| crystal | space group | method | result |
|---|---|---|---|
| BaLaCo2O6 | P42/mmc | r²SCAN | unit cell volume 232.8 Å³; number of formula units Z 2 |
| In$_8$AsP$_3$Sb$_4$ | C2, No. 5 | PET-OMAD-S (machine-learned potential) | unit cell volume (32 atoms) 958.4 Å³ |